Crystal & Symmetry & Functional & Remark & Volume of the conventional unit cell (Z = 1) [Å³] \\
\hline
Mn$_3$Pt$_3$Ni$_2$ & No. 99 & PBEsol & not the ground state & 105.4 \\